Calculated properties

- Ti3TaN [C2/m]: r2SCAN meta-GGA shortest Ti–N bond length 2.05 Å, shortest Ti–Ta bond length 2.80 Å
- Hf2N2S [No. 71], N(S) center, in the growth that favours it most: r²SCAN with HSE06 band edges formation energy (charge 0, Fermi level at VBM) 3.19 eV, formation energy (charge -1, Fermi level at VBM) 3.56 eV